r2SCAN+rVV10 predicts that antimony arsenide (SbAs) [Pbam] has a unit-cell volume (8 atoms) of 219.7 Å³. r2SCAN meta-GGA predicts that HfPtZn2 [F-43m] has a unit-cell volume of 253.9 Å³ and a number of formula units Z of 4. r2SCAN meta-GGA gives Pb2AlNbO6 [Fm-3m] a unit-cell volume (40 atoms) of 483.1 Å³ and a volume per atom of 12.08 Å³. r2SCAN meta-GGA gives BaCu3Ga5 [P2_1/c] a unit-cell volume of 1319 Å³ and a number of atoms in the cell of 72. GAM gives Zn2AlGa3Se8 [R-3m] a unit-cell volume (hexagonal axes, 42 atoms) of 990.1 Å³. HSE06 hybrid DFT predicts that Sn2HgZn3Te6 [P3m1] has a unit-cell volume of 415.9 Å³ and a number of formula units Z of 1. GGA-PBEsol predicts that KLiZrF6 [P312] has a unit-cell volume (9 atoms) of 144.5 Å³ and a volume per atom of 16.05 Å³. r2SCAN+U gives Ba2Fe11Ge2O22 [P-3m1] a unit-cell volume (37 atoms) of 425.5 Å³. r2SCAN meta-GGA gives CsTlI3 [Cm] a unit-cell volume of 501.9 Å³ and a number of formula units Z of 2. MACE-MPA-0 (machine-learned potential) gives silver subfluoride (Ag2F) [P-3m1] a unit-cell volume (3 atoms) of 46.14 Å³. vdW-DF3-opt1 gives K2ScH5 [P4/mmm] a unit-cell volume (Z = 1) of 149.4 Å³ and a volume per atom of 18.67 Å³. r2SCAN meta-GGA gives Li2CaZn4 [I4/mmm] a unit-cell volume of 239.4 Å³ and a number of formula units Z of 2.